DFT results

r2SCAN+U gives Li3Mn3Ti2O10 (C2/m) a unit-cell volume (Z = 2) of 377.3 Å³.
DFT-LDA gives TaW2Co2NiB3 (P21/c) a unit-cell volume (36 atoms) of 360.7 Å³.
DFT (PBE) gives KNO3 (P31) a unit-cell volume (Z = 3) of 234.1 Å³.
MACE-MPA-0 (machine-learned potential) predicts that In2PN (P-4m2, #115) has a unit-cell volume (4 atoms) of 81.82 Å³.
r2SCAN meta-GGA gives TaNbN2 (P63mc) a unit-cell volume of 172.3 Å³ and a number of atoms in the cell of 16.
DFT (PBEsol) predicts that WNb2Mo4 (R3m, #160) has a unit-cell volume (hexagonal axes) of 344.1 Å³ and a number of atoms in the cell of 21.
r2SCAN meta-GGA gives KBaBi (F-43m, #216) a unit-cell volume (Z = 4) of 586.9 Å³.
optB88-vdW gives Hf3S4Se2 (C2/m, #12) a unit-cell volume of 421.3 Å³ and a number of atoms in the cell of 18.
r2SCAN meta-GGA gives BiGaO3 (Cm, #8) a unit-cell volume of 130.3 Å³ and a number of atoms in the cell of 10.
DFT (PBE) gives Na3WMo2O6 (C2/m, #12) a unit-cell volume of 257.1 Å³ and a number of atoms in the cell of 24.
HSE06 hybrid DFT gives Ta2HfW5 (Pmm2) a unit-cell volume (8 atoms) of 137.1 Å³.
r2SCAN+rVV10 predicts that chromium sulfide chloride (F-43m, #216) has a unit-cell volume (48 atoms) of 959.5 Å³ and a volume per atom of 19.99 Å³.